First-principles data

r2SCAN+U run on monoclinic Ni(VO)2(PO4)2 (P2_1/c) finished: elastic constant (C46) = -3.5 GPa
r²SCAN run on hexagonal BaAg2Sn3 (P6/mmm) finished: elastic constant (C11) = 69.5 GPa, elastic constant (C12) = 40.1 GPa, elastic constant (C13) = 38.5 GPa, elastic constant (C33) = 104 GPa, elastic constant (C44) = 10.7 GPa
r2SCAN+rVV10 run on triclinic SnSO4 (P-1) finished: elastic constant (C24) = 4.2 GPa, elastic constant (C25) = -2.1 GPa, elastic constant (C26) = -25.2 GPa, elastic constant (C34) = -6.1 GPa, elastic constant (C35) = -3.5 GPa, elastic constant (C36) = 1.4 GPa
r²SCAN run on hexagonal Zr5Pb3S (P6_3/mcm) finished: elastic constant (C11) = 213 GPa, elastic constant (C12) = 82.5 GPa, elastic constant (C13) = 61.9 GPa, elastic constant (C33) = 190 GPa, elastic constant (C44) = 60.3 GPa
r²SCAN run on orthorhombic Cu8GeS6 finished: elastic constant (C44) = 28.8 GPa, elastic constant (C55) = 33.2 GPa, elastic constant (C66) = 26.2 GPa
r²SCAN run on tetragonal SrZrO3 (P4/mbm) finished: elastic constant (C11) = 251 GPa, elastic constant (C12) = 91.3 GPa, elastic constant (C13) = 98.1 GPa, elastic constant (C33) = 359 GPa, elastic constant (C44) = 94.7 GPa, elastic constant (C66) = 114 GPa
r2SCAN+rVV10 run on monoclinic Ba3AgO (C2/m) finished: elastic constant (C44) = 7.4 GPa, elastic constant (C55) = 9.0 GPa, elastic constant (C66) = 1.1 GPa, elastic constant (C15) = 2.4 GPa, elastic constant (C25) = 1.4 GPa, elastic constant (C35) = 1.4 GPa
r²SCAN run on orthorhombic Y3Zn4Si4 (Immm) finished: elastic constant (C11) = 147 GPa, elastic constant (C12) = 50.0 GPa, elastic constant (C13) = 54.1 GPa, elastic constant (C22) = 196 GPa, elastic constant (C23) = 57.3 GPa, elastic constant (C33) = 201 GPa
r²SCAN run on tetragonal KY2Ti2O5S2 (P4/mmm) finished: elastic constant (C11) = 181 GPa, elastic constant (C12) = 44.9 GPa, elastic constant (C13) = 37.8 GPa, elastic constant (C33) = 125 GPa, elastic constant (C44) = 9.3 GPa, elastic constant (C66) = 67.9 GPa
r2SCAN+rVV10 run on monoclinic C12H14O4Zn (Cc) finished: elastic constant (C44) = 10.5 GPa, elastic constant (C55) = 21.8 GPa, elastic constant (C66) = 13.9 GPa, elastic constant (C15) = 18.6 GPa, elastic constant (C25) = 1.8 GPa, elastic constant (C35) = 15.1 GPa
r²SCAN run on orthorhombic Y3FeB7 (Cmcm) finished: elastic constant (C44) = 160 GPa, elastic constant (C55) = 163 GPa, elastic constant (C66) = 160 GPa
r²SCAN run on orthorhombic Cu2Zn (Cmmm) finished: elastic constant (C44) = 85.7 GPa, elastic constant (C55) = 87.3 GPa, elastic constant (C66) = 80.2 GPa
r2SCAN+rVV10 run on C12H12N2S2 (P21) finished: elastic constant (C44) = 5.2 GPa, elastic constant (C55) = 7.5 GPa, elastic constant (C66) = 3.5 GPa, elastic constant (C15) = 2.6 GPa, elastic constant (C25) = 0.5 GPa, elastic constant (C35) = 6.2 GPa
r²SCAN run on tetragonal Pt2RhIn (P4/mmm) finished: elastic constant (C11) = 286 GPa, elastic constant (C12) = 196 GPa, elastic constant (C13) = 176 GPa, elastic constant (C33) = 292 GPa, elastic constant (C44) = 97.1 GPa, elastic constant (C66) = 117 GPa
r2SCAN+rVV10 run on MgGa2Se4 (P-42m) finished: elastic constant (C11) = 68.3 GPa, elastic constant (C12) = 49.2 GPa, elastic constant (C13) = 30.2 GPa, elastic constant (C33) = 58.5 GPa, elastic constant (C44) = 25.8 GPa, elastic constant (C66) = 45.0 GPa
r²SCAN run on monoclinic Cu2CdSiTeS3 (Cm) finished: elastic constant (C44) = 38.8 GPa, elastic constant (C55) = 38.0 GPa, elastic constant (C66) = 18.1 GPa, elastic constant (C15) = 0.4 GPa, elastic constant (C25) = -1.0 GPa, elastic constant (C35) = 1.5 GPa